Calculated properties

crystal, symmetry, functional, result
hafnium niobium nitride (Hf2NbN2), "R3m, no. 160", PET-OMAD-S (machine-learned potential), unit cell volume (hexagonal axes) 196.3 Å³; number of formula units Z 3
Li3Gd2Os, P63/mmc, PBE+U, unit cell volume 238.8 Å³; number of formula units Z 2; volume per atom 19.90 Å³
CFLa2, "R-3m, no. 166", PBEsol, unit cell volume (hexagonal axes) 227.5 Å³; number of formula units Z 3
intermetallic CoIr3, "Pm-3m, no. 221", SevenNet-0 (machine-learned potential), unit cell volume 54.75 Å³; number of atoms in the cell 4
Pb2ZrTiO6 (lead zirconate titanate 50/50), "Pmm2, no. 25", PBEsol, unit cell volume (10 atoms) 135.8 Å³
K3SbS3, P213, r²SCAN+rVV10, unit cell volume (28 atoms) 824.9 Å³; volume per atom 29.46 Å³
intermetallic BiPd, "P63/mmc, no. 194", PBE, unit cell volume (Z = 2) 92.90 Å³; volume per atom 23.23 Å³
tantalum vanadium carbide (TaV2C2), "R-3m, no. 166", r2SCAN, unit cell volume (hexagonal axes) 166.0 Å³; number of formula units Z 3